Calculated properties

Within r²SCAN+D3(BJ)-ATM, Nb15Ti (space group No. 221) (biaxially strained by +0.8% in the (110) plane) is found to have a N(E) within ~0.4 eV of E_F of 1.395 states/eV per atom, an energy difference ΔE with respect to the unstrained lattice of 1.144 meV/atom and an average of the two in-plane principal stresses (tension taken as positive) of 0.943 GPa.